tetragonal MoLaGeN [#129]; PET-OMat-S (machine-learned potential); lowest optical phonon frequency at Γ (imaginary shown as negative): 32.81 1/cm
BaCaAs2 [P-6m2]; optB88-vdW; lowest optical phonon frequency at Γ (imaginary shown as negative): 93.74 1/cm
3R-InAgO2, ε_[1-100] = -2.4%, uniaxial; r2SCAN; lowest optical phonon frequency at Γ (imaginary shown as negative): 79.47 1/cm
monoclinic Sn3Ba2O8 [#12], ε_biax = +1.5% in the (001) plane; PBEsol; lowest optical phonon frequency at Γ (imaginary shown as negative): 94.36 1/cm
ScInO [R-3m]; MACE-MPA-0 (machine-learned potential); lowest optical phonon frequency at Γ (imaginary shown as negative): 46.22 1/cm
AgMgInSe3 [Cm]; r2SCAN; lowest optical phonon frequency at Γ (imaginary shown as negative): 31.72 1/cm; Tr(κL)/3 at 300 K: 1.665 W/mK; κl,avg (300 K, no isotope scattering): 1.679 W/mK
blue gold (In2Au); PET-OMAD-S (machine-learned potential); lowest optical phonon frequency at Γ (imaginary shown as negative): 115.2 1/cm
trigonal Al3BP3Sb [#156], under 6 GPa; PBEsol; lowest optical phonon frequency at Γ (imaginary shown as negative): 33.34 1/cm